Compound & System & Method & Remark & Transition level above valence band (-1/-2) [eV] \\
\hline
m-hafnium(IV) oxide & Si_Hf-Y_Hf & r2SCAN meta-GGA & some electrons of Si_Hf–Y_Hf(-2) may be the host's own & 4.24 \\